Compound	Space group	Theory	Remark	Magnetic moment [μB per formula unit]
CaCSbF	P21/c	DFT (r2SCAN)	-	0.00
YLiTe2	No. 166	r2SCAN+rVV10	-	0.00
Co5Y2P2	No. 123	DFT (LDA)	-	0.00
La4Ge3	I-43d	r2SCAN+rVV10	-	0.00
thorium monocarbide	No. 166	DFT (r2SCAN)	-	0.00
Sn3PtLa3	No. 12	DFT (r2SCAN)	the magnetic order is undecided	0.79
A15 IrNb3	-	PBE0	-	0.00
Ga2HgMg6	No. 189	DFT (r2SCAN)	-	0.00